monoclinic CsKAgBr₃ (P2₁/m) by HSE06 → calculated energy band gap 3.88 eV
monoclinic ScGaN₂ (P2/m), under biaxial strain of +1.2% in the (100) plane by HSE06 → calculated energy band gap 2.39 eV
rhombohedral SnSb₃ (R3̄m) by r²SCAN+rVV10 → calculated energy band gap 0.00 eV
monoclinic CsCOF₃ (P2₁/c) by HSE06 → calculated energy band gap 8.01 eV